* InAlBAs₃ (Pmn2₁): PET-OMAD-S (machine-learned potential) unit cell volume (Z = 2) 250.3 Å³
* Rb₆SeI₄ (R3̄c): r2SCAN unit-cell volume (hexagonal axes) 3239 Å³, number of atoms in the cell 66, volume per atom 49.07 Å³
* In₅As₂P₃ (R3m): LDA unit cell volume (hexagonal axes) 779.2 Å³, number of formula units Z 3
* Ti₃SnO₈ (C2/m): PBEsol conventional cell volume (24 atoms) 259.8 Å³, volume per atom 10.82 Å³
* FeCr2O4 (Cmcm): r²SCAN+U unit-cell volume 268.5 Å³, number of formula units Z 4, volume per atom 9.590 Å³
* CsCl-type TaRu: r2SCAN cell volume 31.56 Å³, number of atoms in the cell 2, volume per atom 15.78 Å³
* KAg₃CdC₆N₆ (P312): PBEsol unit cell volume 330.8 Å³, number of formula units Z 1
* SnSiGe2 (P-4m2): SOGGA11 unit-cell volume (4 atoms) 98.63 Å³
* Lu₃As₂Te (P3̄m1): r²SCAN+rVV10 unit-cell volume 144.0 Å³, number of formula units Z 1
* Hf₄Al (I4/m): r²SCAN+D3(BJ) conventional cell volume (Z = 2) 205.8 Å³
* SiGe (Pnnm): HSE06 volume of the unit cell 170.7 Å³, number of formula units Z 4, volume per atom 21.33 Å³
* Al₃SbAs₂ (P3m1): PBEsol+D3 volume of the unit cell (6 atoms) 147.3 Å³, volume per atom 24.55 Å³